LuNiAl4 [Cmcm] by r2SCAN meta-GGA → hull distance 8 meV per atom, energy of cohesion 4.44 eV/atom, DOS at the Fermi level 0.30 per eV per atom, Sommerfeld constant without mass enhancement 4.26 mJ/(mol K²), D$_{calc}$ 5.73 g/cm^3